Computed values

| Compound | Case | Method | λ | Electronic mean free path at T = 300 K [nm] | experiment |
|---|---|---|---|---|---|
| body-centered cubic potassium metal | -1% [110] uniaxial strain | GGA-PBEsol | 0.131 | 35.60 | unstrained K (Im-3m): electron–phonon coupling constant 0.11 (point-contact (transport-like) lambda, free-electron model, point-contact spectroscopy) |
| face-centered cubic gold | - | GGA-PBEsol | 0.166 | 35.99 | electron–phonon coupling constant 0.13 (femtosecond pump-probe reflectivity) |
| face-centered cubic elemental silver | shear strain of +3% between the [110] and [001] directions | r²SCAN | 0.140 | 49.40 | unstrained Ag (Fm-3m): electron–phonon coupling constant 0.1 (point-contact (transport-like) lambda, free-electron model, point-contact spectroscopy) |
| rock salt hafnium mononitride | under 1.5 GPa | r²SCAN | 0.953 | 4.436 | - |